DFT results

Calculations on D022 VAl3 (space group I4/mmm) (+1.5% uniaxial strain along [110]) with DFT (PBE) (remark: doubtful) yield a density of states N(E) averaged over approximately E_F ± 0.2 eV of 0.204 states/eV per atom.

Calculations on KCrVF6 (space group I-4m2, No. 119) with r2SCAN+U yield an enthalpy of formation of -3.02 eV atom⁻¹.

Calculations on TlNdS2 (space group Fd-3m, No. 227) with DFT (r2SCAN) (remark: without LO-TO splitting) yield a highest Γ-point phonon frequency of 261 cm-1.

With DFT (r2SCAN), we obtain for Rb2BaW2O8 (space group C2/c) a volume of 18.5 Å^3/atom.

With DFT (r2SCAN), we obtain for Pd2CuGa (space group I4/mmm, No. 139) an enthalpy of formation of -0.50 eV atom⁻¹.

Calculations on AlBN2 (space group P3m1, No. 156) (uniaxial strain ∥ [1-100]: -1.5%) with DFT (PBE) yield a reciprocal of the direction-averaged inverse hole effective mass of 0.838 m_0, an E_strain of 2.179 meV atom⁻¹ and a uniaxial stress (tension positive) of -5.427 GPa.

With DFT (r2SCAN), we obtain for cubic Pt3Al a fraction of incident solar radiation absorbed by a flat surface of 41 %, a −Re(ε)/Im(ε) at a wavelength of 633 nm of 0.00, a spectral reflectance at 633 nm of 60 %, a T_vis (daylight, 10 nm thick film) of 11 %, a reflectance difference between polarizations at 633 nm of 0 points and an average interband ε_2 from 800 to 2500 nm of 20.1.

Calculations on MgZnSbN3 (space group P21, No. 4) with r2SCAN+rVV10, at 0 K, by one route yield a spontaneous polarisation of 113.1 μC/cm2.

With DFT (r2SCAN), we obtain for GdAu (space group Cmcm, No. 63) a K_0 of 85 GPa.

Calculations on rock-salt magnesium monoxide with DFT (PBEsol) yield a crystallographic density D_x of 3.588 g/cm³, an avg. NN distance r_NN of 2.105 Å, a length of lattice vector a of 4.210 Å and a ⟨d_NN⟩ (O site, 6-fold coordination) of 2.105 Å. Measurements on it find a density of 3583 kg/m³, or 3.583 g/cm³ (periclase) and a = 4.213 Å (face-centred cubic).

Calculations on In2GaSe3 (space group Cm) with PBE+D3(BJ) yield an enthalpy of formation of -0.50 eV atom⁻¹.

With PET-OMAD-S (machine-learned potential), we obtain for AuSn3 (space group Pm-3m, No. 221) a min. optical phonon freq. at Γ (imag. as negative) of -25.92 cm-1.